Simulation summary

formula & symmetry & case & method & orbital moment of the most magnetic element [μB] & energy relative to the unstrained cell [meV/atom] & uniaxial stress, positive in tension [GPa] \\
\hline
IrMnMoGe & F-43m & uniaxially strained by -2% along [001] & LDA & 0.068 & 3.687 & -4.458 \\